α-nickel(II) pyrophosphate
functional: HSE
calculated E<sub>g</sub>: 5.0 eV

FrRb4I5 (R-3m)
functional: HSE
calculated E<sub>g</sub>: 4.8 eV

L12 Ni<sub>3</sub>Ge, one germanium and one nickel atom with their lattice sites swapped, charge: 0
functional: r²SCAN
total energy change on exchanging the positions of two nearby atoms: 1.72 eV

Al1 As1 S1 Si1 (P3m1), atomically thin sheet, 2-layer-thick film
functional: MS-PBEl
remark: doubtful
VBM depth below vacuum: 5.9 eV

Ga5 Ni1 U1 (P4/mmm)
functional: r²SCAN
reflectivity (450 nm): 56 %
reflectivity (550 nm): 58 %
reflectivity (633 nm): 60 %
reflectivity (650 nm): 60 %

La1 Mg5 Sb4 (P-3m1)
functional: r²SCAN+rVV10
nearest-neighbour Mg–Sb distance: 2.82 Å
nearest-neighbour La–Sb distance: 3.30 Å

B4 Nb3 (Immm), [010]–[100] shear strain: +4.5%
functional: SevenNet-0 (machine-learned potential)
energy relative to the unstrained structure: 6.703 meV/atom
σ<sub>shear</sub>: 4.584 GPa

potassium tribromide (KBr<sub>3</sub>) (R-3m)
functional: WC
V/N: 44 A^3/atom

Zn3MnFe8O16 (P-4m2)
functional: PBEsol+DMFT at 600 K, paramagnetic
largest equal-time local moment ⟨m_z²⟩^(1/2) from dynamical mean-field theory (DMFT): 4.80 Bohr magnetons
DMFT long-time local moment along one axis in the paramagnetic state, maximum over sites: 4.78 Bohr magnetons
E<sub>g</sub> (DMFT, paramagnetic): 4.26 eV

barylite-1O (BaBe<sub>2</sub>Si<sub>2</sub>O<sub>7</sub>)
functional: r²SCAN
density: 4.01 g/cm3
decomposition energy (negative if stable): -39 meV/atom
cohesive energy E<sub>c</sub>: 6.40 eV/atom
lab value: BaBe2Si2O7 (barylite, orthorhombic): density = 4.07 g/cm³

indium telluride chloride (InTeCl) (P2<sub>1</sub>/c)
functional: r²SCAN+rVV10
per-atom electron population of the occupied In(5s) states: 1.1
In 5s-band center vs. VBM (occupied states): -5.42 eV
per-atom electron population of the occupied In(5p) states: 1.6
per-atom electron population of the occupied Te(5s) states: 1.7
Te 5s-band center vs. VBM (occupied states): -10.25 eV
per-atom electron population of the occupied Te(5p) states: 4.2

L12-ordered CrPt<sub>3</sub>, biaxially strained by +1.5% in the (110) plane
functional: r²SCAN
min. optical phonon freq. at Γ (imag. as negative): 110.6 cm⁻¹